Calculations on CsCuHgSe2 (Cmme) with r²SCAN+rVV10 yield an average electron effective mass of 0.33 m0.
With r²SCAN, we obtain for Na2Mg(SeO4)2·2H2O (P-1) an average on-site force constant of Na of 40 N/m, an average on-site force constant of Mg of 167 N/m, an average on-site force constant of H of 254 N/m, an average on-site force constant of Se of 965 N/m and an average on-site force constant of O of 327 N/m.
With r²SCAN, we obtain for YAu2In (Fm-3m) (at the lattice parameters of ZrAu2In) a minimum optical phonon frequency ω_min at the Γ point (imaginary modes negative) of 81.67 cm⁻¹, an e-ph coupling constant of 0.612 and a mean free path of electrons at 300 K of 7.213 nm.
Calculations on Ag2FeF6 (C2/m) with r²SCAN yield a volume per atom of 13.5 Å3/atom.
Calculations on RaFeCl4 (I4122) with HSE yield a computed electronic band gap of 3.65 eV.
With G0W0 and the Bethe-Salpeter equation, for the lowest exciton, which may be dark or indirect, we obtain for CsLaP4O12 (P21) (on the r2SCAN structure) a computed E_g^opt of 8.01 eV.
Calculations on the (10-1) face of Cu2ZnSnTe3Se (Cm) with r²SCAN+rVV10 yield an E_surf of 0.50 J m⁻².
With r²SCAN, we obtain for ScAuZn11 (C2/m) a bulk modulus K of 102 GPa.
With LDA, we obtain for Li2ScTlS2Se2 (P1) (remark: doubtful: it includes the strain energy of another functional's geometry) an E_f of -1.08 eV per atom.
Calculations on Sc5Co2Rh (I4/mcm) with r²SCAN yield a N_3d(E_F) of Sc in states/(eV·Sc atom) of 0.65, a N_3d(E_F) of Co in states/(eV·Co atom) of 0.55 and a N_4d(E_F) of Rh in states/(eV·Rh atom) of 0.15.
Calculations on BaSrAuSb (F-43m) with MACE-MPA-0 (machine-learned potential) yield a minimum optical phonon frequency ω_min at the Γ point (imaginary modes negative) of 45.42 cm⁻¹.
Calculations on Ni6Sb2P (P-62m) with r²SCAN yield a real dielectric function ε_1(633 nm) of -3.9 and an imaginary permittivity ε″ at 633 nm of 23.